According to r2SCAN + spin-orbit coupling, Li5FeBr8 [Cmmm] has a magnetocrystalline anisotropy constant of 0.075 MJ/m³ and a magnetocrystalline anisotropy energy of 0.15 meV per magnetic atom.
At the r2SCAN with HSE06 band edges level, P vacancy in Sr3Al2P4 [C2/c] (site 8f at 0.16 0.08 0.58, in the growth that favours it most) shows a formation energy in the +3 charge state with the Fermi level at the valence band maximum of -0.44 eV, a formation energy in the +2 charge state with the Fermi level at the valence band maximum of -0.19 eV, a formation energy in the +1 charge state with the Fermi level at the valence band maximum of 0.30 eV, a formation energy in the 0 charge state with the Fermi level at the valence band maximum of 1.78 eV and a formation energy in the -1 charge state with the Fermi level at the valence band maximum of 3.54 eV.
According to r2SCAN, rhombohedral Ag6Au [R-3m] has a Drude plasma energy ħΩ_p of 8.12 eV, a root-mean-square Fermi velocity of 12.8 ×10⁵ m/s, a figure of merit ρ0λ of 9.91 ×10⁻¹⁶ Ω m², a minimum plasma energy ħω_p of 7.95 eV, a maximum plasma frequency of 8.21 eV and a resistivity scaling figure of merit ρλ for the best axis of 9.69 ×10⁻¹⁶ Ω m².
According to r2SCAN, rhombohedral RuPt2Al4 [R-3m] has a density of states at the Fermi energy of 0.24 per eV per atom.
At the r2SCAN level, a (10-11)-oriented surface of rhombohedral Ba6SrZr(BO3)6 [R-3] (outermost layer BO, subsurface SrO2, from the bulk band edges) shows a conduction band minimum below the vacuum level of 1.45 eV.
At the r2SCAN+rVV10 with HSE06 band edges level, P-3m1 Ba5Ta4O15(0001) on Fd-3m MgRh2O4(111) shows a band offset VBM(Ba5Ta4O15) − VBM(MgRh2O4) of -2.16 eV and a band offset CBM(Ba5Ta4O15) − CBM(MgRh2O4) of -0.92 eV.
According to r2SCAN, monoclinic RuTeSe [P2/m] has an avg. NN distance at the Ru site (6 neighbors) of 2.564 Å.
According to r2SCAN, an Al_Ge center in quartz-type GeO2 has an ε(+/0) − Ev of -0.09 eV and an acceptor ionization energy (0/-) of 0.84 eV.
According to r2SCAN, tetragonal Zr3MnRu4 [P4/mmm] has an average QTAIM charge of Zr of 1.55 e, an average QTAIM charge of Mn of 0.65 e and an average QTAIM charge of Ru of -1.33 e.
According to r2SCAN, the 119Sn Mössbauer spectrum of LaCeRu2Sn2 [Cm] has a mean isomer shift δ with respect to CaSnO3 or SnO2 of 1.82 mm/s.
According to HSE06, tetragonal Zn3GeP2Se2 [P-4m2] (temperature: 300) has a maximum directional lattice thermal conductivity κ_lat at room temperature (BTE with HSE06 force constants) of 18.66 W/mK, a direction-averaged LTC in the isotopically pure limit at room temperature (phonon BTE at the HSE06 level) of 17.82 W/mK, a relative weight of the four-phonon channel in the scattering of phonons that carry heat, from HSE06-based Boltzmann transport at room temperature of 11.3 %, a thermal-conductivity-weighted median phonon mean free path at room temperature from HSE06 BTE calculations of 198.9 nm, an a-axis lattice thermal conductivity at room temperature (BTE, HSE06) of 18.66 W/mK and a κ_lat along the b axis at room temperature from the phonon Boltzmann equation in HSE06 of 18.66 W/mK.
At the r2SCAN level, rhombohedral La2CrAl3 [R-3m] shows an incompressibility of 67 GPa.
According to r2SCAN, a (0 1 0)-oriented surface of triclinic Ag2CdZn3Ga2S8 [P1] (outermost layer CdZnS2, subsurface GaS, from the bulk band edges) has a VBM depth below vacuum of 6.20 eV.
According to r2SCAN, tetragonal CaY2SnN [P4/mmm] has a Drude plasma energy ħΩ_p of 3.29 eV, a root-mean-square Fermi velocity of 4.86 ×10⁵ m/s, a figure of merit ρ0λ of 22.4 ×10⁻¹⁶ Ω m², a minimum plasma energy ħω_p of 3.28 eV, a maximum plasma frequency of 3.31 eV and a resistivity scaling figure of merit ρλ for the best axis of 21.9 ×10⁻¹⁶ Ω m².
According to r2SCAN, Sc5ZrRu4 [P4/mmm] has a wavelength of the reflectance dip of 450 nm and a reflectivity at the dip wavelength of 41 %.
At the r2SCAN level, monoclinic V3Te2Se2 [C2/m] (spins ferromagnetic) (remark: doubtful: it relaxed to a cell whose proportions differ from the given one's by over 8%) shows a net magnetization of 1.00 μB/atom.